{"formula": "triclinic MoAgBrCl₆", "sg": "P1, no. 1", "xc": "r2SCAN+rVV10", "effective mass of holes at 15° to the ab-plane normal [mₑ]": 1.4, "hole effective mass at 20° from the a axis [mₑ]": 3.5, "hole effective mass at 20° from [11̄0] [mₑ]": 5.3}
{"formula": "tetragonal ZnAt₂", "sg": "P4₂/nmc, no. 137", "xc": "r2SCAN+rVV10", "m* of holes parallel to the (001) plane [mₑ]": 0.78, "hole effective mass along c [mₑ]": 2.6}
{"formula": "LiBa3TcO6", "sg": "C2/c", "xc": "DFT (r2SCAN)", "effective mass of holes at 19° to the bc-plane normal [mₑ]": 2.0, "hole mass along the b-axis [mₑ]": 5.6, "hole effective mass at 19° from the c axis [mₑ]": 6.0}
{"formula": "tetragonal KHCl₂", "sg": "I4/mcm, no. 140", "xc": "r2SCAN+rVV10", "m* of holes parallel to the (001) plane [mₑ]": 1.1, "hole effective mass along c [mₑ]": 22}